Tb2NCl2 (P-3m1) by vdW-DF3-opt2 => exfoliation energy 15.73 meV/Å²
Ir2S2BrCl (Pmm2) by r²SCAN+rVV10 => exfoliation energy 17.8 meV/Å², exfoliation energy 49 meV/atom, layer step in vacuum level 0.37 eV
CoPt2Te6 (P-31m) by r²SCAN+rVV10 => exfoliation energy 35.5 meV/Å², exfoliation energy 161 meV/atom, layer states at Fermi level 0.24 per eV per atom, layer work function 5.05 eV, layer thickness between outermost nuclei 2.88 Å
BaSeS (Cmcm) by r²SCAN+rVV10 => exfoliation energy 23.2 meV/Å², exfoliation energy 74 meV/atom, exfoliation energy from a better stacking 24.2 meV/Å², layer ionisation energy 5.00 eV
BaRe2O8 (P-3m1) by r²SCAN+rVV10 => exfoliation energy 24.9 meV/Å², exfoliation energy 90 meV/atom, layer ionisation energy 8.96 eV
MgWO4 (C2/c) by r²SCAN+rVV10 => exfoliation energy 26.1 meV/Å², exfoliation energy 51 meV/atom, layer ionisation energy 8.76 eV, layer electron affinity 4.12 eV
CsTa3Ni4Sb2 (P4/nmm) by r²SCAN+rVV10 => exfoliation energy 22.3 meV/Å²
ordered PtTe0.5Se1.5 (C2/m) by r²SCAN+rVV10 => exfoliation energy 18.6 meV/Å², exfoliation energy 76 meV/atom, exfoliation energy from a better stacking 21.4 meV/Å²